Within WC, Mg2Mn2TeSe3 (space group Fmm2) (remark: not the ground state) is found to have a magnetic moment of 10.0 μB per formula unit.
Within PBEsol+SOC, VMnIrNi (space group Pmmm) (remark: doubtful) is found to have a magnetic moment of 1.80 μB per formula unit.
Within GGA-PBE, NaMnCrCl6 (space group R3) is found to have a magnetic moment of 2.00 μB per formula unit.
Within r2SCAN meta-GGA, Mn3NiAs2O9 (space group C2) is found to have a magnetic moment of 0.00 μB per formula unit.